Computed values

Crystal; Symmetry; Theory; Colour parameter L*; CIE a*; CIE b*; Chroma in the CIE L*a*b* colour space
Mg5Pd4Ga; P4/mmm, #123; r2SCAN; 88; -1; 10; 10
Sr2MgPd4P3; P-4m2, #115; r2SCAN; 76; -7; 22; 23